Simulation summary

At the r²SCAN+D3(BJ)-ATM level, Pd₄Cu₃Sn₂ in C2/m, monoclinic shows a unit cell volume of 267.0 Å³ and a number of formula units Z of 2. According to r²SCAN+rVV10, LaAs in Pm3̄m, cubic has a unit cell volume of 51.72 Å³ and a number of formula units Z of 1. According to r²SCAN, Ba10InAl10Bi in Pmm2 has a unit cell volume of 722.8 Å³ and a number of atoms in the cell of 22. According to r²SCAN+U+rVV10, CuZn₄O₅ in I4̄, tetragonal has a unit cell volume of 229.8 Å³, a number of atoms in the cell of 20 and a volume per atom of 11.49 Å³. At the PET-MAD-S 1.6 (machine-learned potential) level, In₃GaN₄ in Pm, monoclinic shows a conventional cell volume of 115.5 Å³ and a number of formula units Z of 1. According to PBE, Er₂FeC₄ in Ibam, orthorhombic has a unit cell volume (28 atoms) of 352.8 Å³. At the r²SCAN+rVV10 level, Zr₂TiS₃Se₃ in P3m1, trigonal shows a unit cell volume of 207.6 Å³ and a number of atoms in the cell of 9. At the revPBE level, BaHgTe₂ in R3̄m, rhombohedral shows a volume of the unit cell (hexagonal axes, 12 atoms) of 445.8 Å³. According to r²SCAN, Cs₂SrBrCl₃ in Pnma, orthorhombic has a unit-cell volume of 1135 Å³, a number of formula units Z of 4 and a volume per atom of 40.53 Å³. At the r²SCAN+U level, langbeinite-type Cs₂Ni₂Mo₃O₁₂ shows a volume of the unit cell of 1252 Å³ and a number of formula units Z of 4. At the LDA level, Ag7Cu in Fm-3m shows a conventional cell volume of 497.8 Å³, a number of atoms in the cell of 32 and a volume per atom of 15.56 Å³. According to r²SCAN+rVV10, TiP in P63/mmc has a unit cell volume of 123.0 Å³ and a number of formula units Z of 4. According to PET-OMat-S (machine-learned potential), CoNi2Cd3 in P4/mmm has a volume of the unit cell (6 atoms) of 91.23 Å³. According to r²SCAN, MoRuSi in P6̄m2, hexagonal has a volume of the unit cell of 41.73 Å³ and a number of atoms in the cell of 3. According to MACE-MPA-0+D3(BJ) (machine-learned potential), NbN in I4₁md, tetragonal has a cell volume of 86.30 Å³ and a number of formula units Z of 4. At the PET-OMat-S (machine-learned potential) level, Hf in Fm-3m shows a cell volume (4 atoms) of 89.59 Å³. According to LDA, Ge₃SeTe₂ in P3m1, trigonal has a unit cell volume (6 atoms) of 143.4 Å³. At the PET-MAD-S 1.6+D3(BJ) (machine-learned potential) level, Sc₄AlN₅ in I4/mmm, tetragonal shows a cell volume of 212.2 Å³ and a number of formula units Z of 2. At the r²SCAN level, CaAu₄In in Cmmm, orthorhombic shows a volume of the conventional unit cell (12 atoms) of 255.7 Å³. According to r²SCAN+D3(BJ)-ATM, TlGaF6 in R-3 has a unit cell volume (hexagonal axes) of 314.6 Å³ and a number of atoms in the cell of 24. At the PBE+U level, AlCr₂WO₈ in Imm2, orthorhombic shows a unit cell volume (Z = 2) of 245.5 Å³. At the PET-OMAD-S (machine-learned potential) level, W2CSi in P-6m2 shows a conventional cell volume (4 atoms) of 49.38 Å³. At the r²SCAN level, TaCoIrZn in F4̄3m, cubic shows a unit cell volume (Z = 4) of 225.6 Å³. At the PBEsol level, Cs₃ErV₂O₈ in P3̄m1, trigonal shows a unit-cell volume (14 atoms) of 259.9 Å³.